formula & symmetry & method & static dielectric constant & experiment \\
\hline
27R-SiC & R3m & r²SCANh & 9.7 & SiC (α, wurtzite type, P63mc): static permittivity = 10.2 \\